Computed values

crystal & space group & functional & result \\
\hline
Y$_2$RePt$_3$Si$_4$ & P$\bar{4}$m2 & HSE12s & volume of the unit cell (10 atoms) 169.0 Å³ \\
PdGaCl$_6$ & P$\bar{1}$ & DFT (PBEsol) & unit cell volume 167.5 Å³; number of atoms in the cell 8 \\
fcc copper & - & DFT (PBE) & unit-cell volume (4 atoms) 48.26 Å³; volume per atom 12.06 Å³ \\
ZnHfN$_2$ & P3m1 & r2SCAN meta-GGA & unit cell volume (Z = 1) 48.20 Å³ \\
paraelectric lithium metaniobate & - & DFT (PBEsol) & volume of the unit cell (hexagonal axes) 317.4 Å³; number of atoms in the cell 30 \\
Al$_3$GaS$_4$F$_4$ & P3m1 & PET-MAD-S 1.6+D3(BJ) (machine-learned potential) & cell volume 226.0 Å³; number of atoms in the cell 12 \\
Ti$_6$C & Cmmm & MACE-MPA-0 (machine-learned potential) & volume of the unit cell (Z = 2) 215.6 Å³; volume per atom 15.40 Å³ \\
anticotunnite dimagnesium germanide & - & r2SCAN meta-GGA & unit cell volume 237.9 Å³; number of formula units Z 4; volume per atom 19.83 Å³ \\
In$_2$SbAs & P$\bar{4}$m2 & PET-OMAD-S (machine-learned potential) & unit cell volume (4 atoms) 125.4 Å³; volume per atom 31.36 Å³ \\
bcc elemental gallium & Im$\bar{3}$m & MACE-MPA-0 (machine-learned potential) & cell volume 38.11 Å³; number of atoms in the cell 2 \\
Fe$_5$Co$_2$Pd$_2$Ni & Amm2 & DFT (PBEsol) & unit cell volume (Z = 2) 238.3 Å³ \\
TlCrF$_6$ & R$\bar{3}$ & HISS & cell volume (hexagonal axes) 347.8 Å³; number of formula units Z 3 \\
ZnGaPS & R3m & r2SCAN+rVV10 & cell volume (hexagonal axes, 12 atoms) 237.4 Å³ \\
ZnCd3SSeTe2 & Cm & MACE-MPA-0 (machine-learned potential) & volume of the unit cell 486.2 Å³; number of atoms in the cell 16 \\
β-elemental tin & - & r2SCAN meta-GGA & unit-cell volume 110.3 Å³; number of atoms in the cell 4 \\
cubic cobalt diselenide & Pa$\bar{3}$ & BLYP & unit cell volume 218.8 Å³; number of formula units Z 4 \\